Simulation summary

PBEsol predicts that Ga3Rh6Zr2Hf (Immm, #71) has a unit cell volume (Z = 2) of 364.5 Å³.
LDA+SOC predicts that PtHfS2Se2 (P2/m, #10) has a unit cell volume (Z = 1) of 124.6 Å³.
HSE06 gives K3PS3 (R3m, #160) a volume of the unit cell (hexagonal axes, 21 atoms) of 592.9 Å³.
PBEsol gives Sc3RhAl3Si2 (P-62m) a unit cell volume (9 atoms) of 150.1 Å³ and a volume per atom of 16.68 Å³.
r²SCAN gives KScW2O8 (C2/c) a unit cell volume (Z = 4) of 593.8 Å³.
PET-OMat-S (machine-learned potential) predicts that Cu4Pt (R-3m, #166) has a conventional cell volume (hexagonal axes, 15 atoms) of 192.3 Å³.
rev-vdW-DF2 predicts that Bi2SrTe4 (R-3m, #166) has a unit cell volume (hexagonal axes, 21 atoms) of 748.6 Å³.
PBEsol predicts that C2Si5 (R3m) has a unit cell volume (hexagonal axes, 42 atoms) of 558.8 Å³.
r²SCAN0+SOC gives ScIn2AuO6 (P-1) a cell volume of 118.2 Å³, a number of atoms in the cell of 10 and a volume per atom of 11.82 Å³.
r²SCAN predicts that Zr2Ag3 (P4/nmm) has a unit cell volume (10 atoms) of 193.2 Å³ and a volume per atom of 19.32 Å³.
PBEsol gives Ti2CdI4 (C2/m) a volume of the unit cell (Z = 2) of 451.6 Å³.
LDA gives SnO (Pmn21) a volume of the conventional unit cell of 70.86 Å³, a number of formula units Z of 2 and a volume per atom of 17.71 Å³.
r²SCAN+U predicts that ZrNiMgO4 (P2_1/c, #14) has a unit cell volume of 611.0 Å³, a number of atoms in the cell of 56 and a volume per atom of 10.91 Å³.
PBE predicts that Zn5BeO6 (P31m, #157) has a unit cell volume of 135.7 Å³ and a number of atoms in the cell of 12.
r²SCAN+rVV10 gives BAlAsSb (P3m1, #156) a volume of the unit cell of 82.42 Å³ and a number of atoms in the cell of 4.
r²SCAN+rVV10 predicts that CuCsCl2 (P1, #1) has a volume of the conventional unit cell of 209.1 Å³ and a number of atoms in the cell of 8.
PBEsol predicts that ordered CoGa0.2Al0.8 (P4/mmm, #123) has a volume of the unit cell of 112.8 Å³ and a number of atoms in the cell of 10.
vdW-DF-C09 predicts that Pd (Fm-3m) has a conventional cell volume of 58.10 Å³ and a number of atoms in the cell of 4.
r²SCAN predicts that SrAg9Zn2 (I41/amd) has a cell volume V of 910.1 Å³ and a number of formula units Z of 4.
r²SCAN+rVV10 predicts that Be3Ag2Te4 (P-4m2, #115) has a unit cell volume (Z = 1) of 206.2 Å³.
HSE06 predicts that Cu4Ge (P4/nbm, #125) has a volume of the unit cell of 138.1 Å³, a number of atoms in the cell of 10 and a volume per atom of 13.81 Å³.
r²SCAN+D4 predicts that CuSb2Te (P-3m1, #164) has a cell volume V of 218.3 Å³ and a number of formula units Z of 2.
r²SCAN gives thallium arsenic selenide (Tl3AsSe3) (R3m, #160) a cell volume V (hexagonal axes) of 632.9 Å³, a number of atoms in the cell of 21 and a volume per atom of 30.14 Å³.
PBEsol gives Sn2CSiO8 (Cmmm, #65) a cell volume V (24 atoms) of 263.2 Å³.
PBEsol predicts that PtFe3Ir3 (Cmcm, #63) has a unit cell volume of 363.8 Å³ and a number of atoms in the cell of 28.
PET-OMAD-S (machine-learned potential) gives Pd3PtGe2Si2 (Pm, #6) a unit cell volume (8 atoms) of 122.3 Å³.
HSE06+D3 predicts that C20H8S2 (P2_1/c, #14) has a conventional cell volume of 655.4 Å³ and a number of atoms in the cell of 60.
r²SCAN+D3(BJ) gives ZrTeS4 (P2/m) a cell volume (Z = 1) of 142.2 Å³.
r²SCAN predicts that Ni3PtPd3Al (C2/c) has a cell volume (Z = 4) of 423.8 Å³.
PET-OMat-S (machine-learned potential) gives PbSnPd6Zn4 (C2/m, #12) a conventional cell volume of 391.5 Å³ and a number of formula units Z of 2.
r²SCAN gives Sn3PtTa2 (Pmma, #51) a volume of the conventional unit cell (72 atoms) of 1816 Å³.
r²SCAN+D3(BJ) gives ordered HfSe1.75S0.25 (Pm, #6) a conventional cell volume (12 atoms) of 302.4 Å³ and a volume per atom of 25.20 Å³.